- Mg$_{7}$Ni$_{4}$V$_{4}$O$_{17}$ (P$\bar{1}$): HSE06 magnetic moment 0.00 μB per formula unit
- Y$_{2}$WO$_{6}$ (P4$_{2}$/mnm): PBE magnetic moment 0.00 μB per formula unit
- Bi2MgO6 (P42/mnm): r2SCAN magnetic moment 0.00 μB per formula unit
- Sc$_{2}$MoS (R$\bar{3}$m): r2SCAN+SOC (remark: another spin order may be lower) magnetic moment 1.38 μB per formula unit
- CuAuO2 (R-3m): r2SCAN (remark: other calculations of this phase find no net moment) magnetic moment 1.66 μB per formula unit
- RhCo (R$\bar{3}$m): r2SCAN (remark: another spin order may be lower) magnetic moment 2.75 μB per formula unit
- NiCu (Pmmn): LDA magnetic moment 0.16 μB per formula unit
- ZrSn(BO$_{3}$)$_{2}$ (R$\bar{3}$): rev-vdW-DF2 magnetic moment 0.00 μB per formula unit
- Zn$_{4}$SeS$_{3}$ (I$\bar{4}$2m): r2SCAN+rVV10 magnetic moment 0.00 μB per formula unit
- Sc2V2O7 (C2/m): r2SCAN+U (remark: the magnetic order is undecided) magnetic moment 2.00 μB per formula unit
- GdOs$_{2}$Si$_{2}$ (I4/mmm): HSE06 magnetic moment 0.00 μB per formula unit
- Cs3ErF6 (C2/m): r2SCAN+rVV10 (remark: 4f moments left out) magnetic moment 0.00 μB per formula unit
- KMoO$_{3}$ (Pm$\bar{3}$m): HSE06 magnetic moment 0.14 μB per formula unit
- Ba$_{2}$VO$_{4}$ (I4/mmm): HSE06 (remark: other calculations of this phase find no net moment) magnetic moment 1.00 μB per formula unit
- CrFe$_{4}$Ni (F$\bar{4}$3m): r2SCAN (remark: another spin order may be lower) magnetic moment 15.34 μB per formula unit
- MgLaMn2Al (I-4m2): PBEsol (remark: another spin order may be lower) magnetic moment 2.09 μB per formula unit
- CaMnFeGe2 (I-4m2): HSE12s (remark: other calculations of this phase find no net moment) magnetic moment 6.74 μB per formula unit
- GdAgO (P4/nmm): SOGGA (remark: another spin order may be lower) magnetic moment 6.98 μB per formula unit
- K2La2USe6 (C2/m): r2SCAN+rVV10 magnetic moment 0.00 μB per formula unit
- CsLiCrO$_{4}$ (I$\bar{4}$): r2SCAN magnetic moment 0.00 μB per formula unit
- BaNiZnBr6 (P312): PBEsol (remark: another spin order may be lower) magnetic moment 2.00 μB per formula unit
- Rb$_{11}$SbTe$_{4}$ (I4/m): HSE06+D3 magnetic moment 0.00 μB per formula unit
- V$_{2}$Mn$_{2}$C$_{3}$ (Cmcm): r2SCAN magnetic moment 5.20 μB per formula unit
- LiNbO3-type MgTiO3 (R3c): HSE06 magnetic moment 0.00 μB per formula unit
- Zn$_{7}$BeTe$_{8}$O$_{32}$ (C2): r2SCANh magnetic moment 0.00 μB per formula unit
- ScAl3N4 (Pmn21): HSE06 magnetic moment 0.00 μB per formula unit
- Ca2Pb2ZrTi3O12 (P4): r2SCAN magnetic moment 0.00 μB per formula unit
- Li$_{3}$BaSrNbN$_{4}$ (Cc): HSE06 magnetic moment 0.00 μB per formula unit
- Mg$_{2}$O (P4/nmm): r2SCAN magnetic moment 0.00 μB per formula unit
- RbCdFeF$_{6}$ (Imma): r2SCAN magnetic moment 0.00 μB per formula unit
- Sc$_{4}$Co$_{7}$Ge (P$\bar{3}$m1): r2SCAN magnetic moment 8.96 μB per formula unit
- LuI$_{2}$ (P$\bar{3}$m1): r2SCAN+rVV10 magnetic moment 0.00 μB per formula unit